At the r2SCAN meta-GGA level, orthorhombic Cs2BeH4 [Pnma, orthorhombic] shows an effective electron mass in the b direction of 1.1 m0, an electron effective mass m_e* along the a direction of 1.2 m0 and an electron effective mass along the c axis of 1.5 m0.
According to r2SCAN+U, monoclinic Ca2AlWO6 [P21/c, monoclinic] has an effective electron mass in the b direction of 1.2 m0 and an electron effective mass m_e* along the a direction of 1.8 m0.
At the r2SCAN+rVV10 level, orthorhombic K2EuMgSb2 [Pmc21, orthorhombic] shows an electron effective mass m_e* along the a direction of 0.36 m0, an electron effective mass along the c axis of 0.47 m0 and an effective electron mass in the b direction of 1.2 m0.
According to r2SCAN+rVV10, (C4H6O6)(C4H4N2) [P1] has an electron m* at 8° relative to the a axis of 4.1 m0 and an effective electron mass in the b direction of 4.6 m0.
At the r2SCAN+rVV10 level, Rb4Ce3USe8 [R-3m] shows a conduction-band effective mass parallel to the ab plane of 9.6 m0 and an electron effective mass along the c axis of 6.3 m0.
At the r2SCAN+rVV10 level, orthorhombic BaGdAgS3 [Cmcm, orthorhombic] shows an electron effective mass m_e* along the a direction of 0.53 m0, an effective electron mass in the b direction of 1.0 m0 and an electron effective mass along the c axis of 1.2 m0.
At the r2SCAN+rVV10 level, tetragonal Cs2AgPdBr5 [P4/mmm, tetragonal] shows a conduction-band effective mass parallel to the ab plane of 0.33 m0 and an electron effective mass along the c axis of 0.37 m0.
According to r2SCAN+rVV10, orthorhombic KAuPuSe3 [Cmcm, orthorhombic] has an electron effective mass m_e* along the a direction of 3.3 m0 and an electron effective mass along the c axis of 26 m0.
According to r2SCAN+rVV10, tetragonal BaWS4 [I41/a, tetragonal] has a conduction-band effective mass parallel to the ab plane of 1.4 m0 and an electron effective mass along the c axis of 2.8 m0.
According to r2SCAN meta-GGA, monoclinic MnAl2Se2S2 [C2, monoclinic] has a m_e* (16° from [001]) of 1.6 m0, an effective electron mass in the b direction of 2.2 m0 and an electron effective mass at 16° from the normal to the bc plane of 4.5 m0.
According to r2SCAN+U, triclinic MoO(PO4) [P-1, triclinic] has an electron effective mass at 5° from the normal to the ac plane of 1.2 m0 and an electron m* at 5° relative to the a axis of 1.4 m0.
At the r2SCAN+rVV10 level, monoclinic PbSnI4 [C2/m, monoclinic] shows an effective electron mass in the b direction of 0.26 m0, an electron effective mass along the c axis of 0.28 m0 and an electron effective mass perpendicular to the bc plane of 1.4 m0.
According to r2SCAN+rVV10, C15H9BrClN2O3Re [P-1] has a m_e* at 17° from [10−1] of 4.1 m0, a m_e* at 10° from [101] of 11 m0 and an electron effective mass at 8° from the normal to the ac plane of 26 m0.
According to r2SCAN+rVV10, rhombohedral CaMgTe2 [R-3m, rhombohedral] has a conduction-band effective mass parallel to the ab plane of 0.54 m0 and an electron effective mass along the c axis of 0.25 m0.
At the r2SCAN meta-GGA level, monoclinic Na2CaNpO4 [P2/m, monoclinic] shows an effective electron mass in the b direction of 2.5 m0, an electron effective mass along the c axis of 3.4 m0 and an electron effective mass perpendicular to the bc plane of 10 m0.
At the r2SCAN+U level, monoclinic TaVO4 [C2/m, monoclinic] shows a m_e* (4° from [001]) of 5.3 m0, an effective electron mass in the b direction of 6.0 m0 and an electron effective mass at 4° from the normal to the bc plane of 22 m0.
At the r2SCAN meta-GGA level, orthorhombic K2CdPb [Cmcm, orthorhombic] shows an electron effective mass along the c axis of 0.25 m0, an electron effective mass m_e* along the a direction of 0.66 m0 and an effective electron mass in the b direction of 1.8 m0.
At the r2SCAN meta-GGA level, rhombohedral TlLuS2 [R-3m, rhombohedral] shows a conduction-band effective mass parallel to the ab plane of 0.91 m0 and an electron effective mass along the c axis of 0.65 m0.
According to r2SCAN+rVV10, triclinic C14H10FNO2 [P-1, triclinic] has a m_e* at 3° from [110] of 0.99 m0 and a m_e* at 11° from [1−10] of 3.5 m0.
According to r2SCAN+rVV10, tetragonal Cs3Sr2Br7 [I4/mmm, tetragonal] has a conduction-band effective mass parallel to the ab plane of 0.38 m0 and an electron effective mass along the c axis of 0.42 m0.
At the r2SCAN meta-GGA level, monoclinic K2B2S7 [C2/c, monoclinic] shows an electron effective mass at 13° from the normal to the bc plane of 0.37 m0, a m_e* (13° from [001]) of 4.4 m0 and an effective electron mass in the b direction of 12 m0.
According to r2SCAN+rVV10, triclinic C30H48O [P1, triclinic] has an electron m* at 2° relative to the a axis of 4.6 m0 and an electron effective mass at 4° from the normal to the ac plane of 19 m0.
At the r2SCAN meta-GGA level, ScRhO3 [Cmcm] shows an electron effective mass m_e* along the a direction of 0.77 m0, an effective electron mass in the b direction of 1.1 m0 and an electron effective mass along the c axis of 2.4 m0.
According to r2SCAN meta-GGA, Li6NBr2Cl [I4/m] has a conduction-band effective mass parallel to the ab plane of 0.40 m0 and an electron effective mass along the c axis of 0.38 m0.
According to r2SCAN meta-GGA, monoclinic K2LiPaO4 [P2/m, monoclinic] has an effective electron mass in the b direction of 2.8 m0, a conduction-band effective mass at 8° from the normal to the (001) plane of 6.0 m0 and an electron m* at 8° relative to the a axis of 23 m0.
According to r2SCAN+rVV10, CaPu2Br6 [C2/m] has a m_e* (6° from [001]) of 0.41 m0, an effective electron mass in the b direction of 0.56 m0 and an electron effective mass at 6° from the normal to the bc plane of 2.5 m0.
At the r2SCAN+rVV10 level, rhombohedral SrCaAsBr [R3m, rhombohedral] shows a conduction-band effective mass parallel to the ab plane of 0.45 m0 and an electron effective mass along the c axis of 0.46 m0.
According to r2SCAN meta-GGA, rhombohedral sodium indate [R-3m, rhombohedral] has a conduction-band effective mass parallel to the ab plane of 0.29 m0 and an electron effective mass along the c axis of 0.36 m0.
According to r2SCAN+rVV10, monoclinic AgS2Cl [C2/m, monoclinic] has a conduction-band effective mass at 15° from the normal to the (001) plane of 0.19 m0, an effective electron mass in the b direction of 0.39 m0 and an electron m* at 15° relative to the a axis of 3.4 m0.
According to r2SCAN meta-GGA, trigonal CaCd2P2 [P-3m1, trigonal] has a conduction-band effective mass parallel to the ab plane of 0.15 m0 and an electron effective mass along the c axis of 0.40 m0.
At the r2SCAN+rVV10 level, K3NdBi2Se6 [C2/m] shows an electron effective mass m_e* along the a direction of 0.41 m0, an effective electron mass in the b direction of 0.42 m0 and a m_e* (⊥ ab) of 6.0 m0.
According to r2SCAN+rVV10, Rb2GeCl5F [I4mm] has a conduction-band effective mass parallel to the ab plane of 0.55 m0 and an electron effective mass along the c axis of 0.67 m0.